Computed values

With SevenNet-0 (machine-learned potential), we obtain for Rb2PuCl6 [P-3m1, trigonal] a volume of the conventional unit cell of 295.9 Å³ and a number of formula units Z of 1. Calculations on SnSiGe2 [Pm, monoclinic] with GFN1-xTB (tight binding) yield a cell volume of 204.6 Å³ and a number of formula units Z of 2. With DFT-r2SCAN, we obtain for Lu3Y2GaN6 [P-6m2] a volume of the unit cell of 186.0 Å³ and a number of atoms in the cell of 12. Calculations on antifluorite K2O with vdW-DF-cx yield a volume of the unit cell (12 atoms) of 257.6 Å³. With DFT (LDA), we obtain for NbReS2Se2 [P-6m2, hexagonal] a conventional cell volume of 111.8 Å³ and a number of formula units Z of 1. Calculations on MoSI [P-1, triclinic] with DFT-r2SCAN yield a cell volume of 299.6 Å³ and a number of atoms in the cell of 12. With DFT-r2SCAN, we obtain for BaSnRuO5 [R3m, rhombohedral] a unit cell volume (hexagonal axes) of 1230 Å³ and a number of formula units Z of 12. With DFT-r2SCAN, we obtain for Sr2AuTaO6 [P2_1/m, monoclinic] a unit cell volume of 283.6 Å³, a number of formula units Z of 2 and a volume per atom of 14.18 Å³. With PET-OMat-S (machine-learned potential), we obtain for LiZrTa [P6_3/mmc, hexagonal] a volume of the conventional unit cell (Z = 2) of 108.3 Å³. With PET-OMat-S (machine-learned potential), we obtain for Y4Sc3AlN8 [P2/m, monoclinic] a cell volume V of 204.4 Å³ and a number of atoms in the cell of 16. With MS-PBEl, we obtain for ZrNi2As2 [I4/mmm] a unit cell volume (10 atoms) of 148.5 Å³. With DFT-r2SCAN, we obtain for Gd2Ni2Al [Immm] a volume of the conventional unit cell (10 atoms) of 189.3 Å³ and a volume per atom of 18.93 Å³. Calculations on Pb3GeSn2 [Imm2, orthorhombic] with DFT-PBEsol yield a volume of the unit cell (Z = 2) of 429.3 Å³. With r2SCAN+rVV10, we obtain for BaSiP2 [I-42d, tetragonal] a unit cell volume (Z = 4) of 389.8 Å³. With rVV10, we obtain for CH3Cl [Cmc2_1, orthorhombic] a unit cell volume of 225.8 Å³ and a number of formula units Z of 4. With DFT-r2SCAN, we obtain for Zr6PdIn [Pm-3, cubic] a unit cell volume of 171.1 Å³ and a number of formula units Z of 1.